We ran PBEsol on monoclinic Mo₂FeBi₃O₁₂ (remark: in its own antiferromagnetic order) and found that its total spin moment is 0.00 μB/formula unit.
When Mg3HfTa6O20 (Cmm2) is calculated with HSE06, the net magnetic moment is 0.00 μB/formula unit.
When Ga₂Nb₃ (P4/mbm, #127) is calculated with r2SCAN+rVV10, the total spin moment is 0.00 μB per formula unit.
When Ta6Mo5Ir (Immm) is calculated with r2SCAN, the net moment is 0.00 μB/formula unit.